Calculations on Ta2PdS6 (space group C2/m, no. 12) (under biaxial strain of +2% in the (100) plane) with r²SCAN+D3(BJ) yield a first-shell S bond distance (max.) of 2.605 Å and a perpendicular strain ε⊥ along the (100) normal of -1.012 %.